Calculated properties

We ran r2SCAN+rVV10 on a (301)-oriented tetragonal TlCu₂AsS₄ surface (I4̄2m, tetragonal) and found that its surface energy σ is 0.19 J/m2.
We ran r2SCAN meta-GGA on a (101̄1)-oriented shandite-type Pd₃Pb₂Se₂ surface (terminated by a half-occupied layer of PdPb, with Se beneath) and found that its surface energy σ is 0.66 J/m2.
We ran r2SCAN meta-GGA on a (010)-oriented monoclinic Ti₅MoC₆ surface (C2/m, monoclinic) (film thickness 4.6 Å) and found that its surface energy σ is 3.76 J/m2.
When the (101) surface of AuAlS2 (P42/m) (8.3 Å film) is calculated with r2SCAN+SOC (remark: doubtful: it includes the strain energy of another functional's geometry), the surface energy σ is 0.39 J/m2.
When a (100)-oriented monoclinic KAg₃Te₂ surface (C2/m, monoclinic) (film thickness 15.7 Å) is calculated with PBEsol+D3 (remark: doubtful: it includes the strain energy of another functional's geometry), the surface energy σ is 0.70 J/m2.
When a (203̄)-oriented monoclinic Sr₂Bi₂ZnTi₃O₁₂ surface (C2, monoclinic) is calculated with r2SCAN meta-GGA, the surface energy σ is 1.02 J/m2.
We ran GGA-PBEsol on a (100)-oriented orthorhombic Sr₂CdAs₂ surface (Cmc2₁, orthorhombic) (film thickness 6.6 Å) and found that its surface energy σ is 0.95 J/m2.
We ran r2SCAN meta-GGA on a (010)-oriented orthorhombic ordered Cd₀.₂Hg₀.₄Zn₀.₄Se surface (Imm2, orthorhombic) (film thickness 8.3 Å) and found that its surface energy σ is 0.28 J/m2.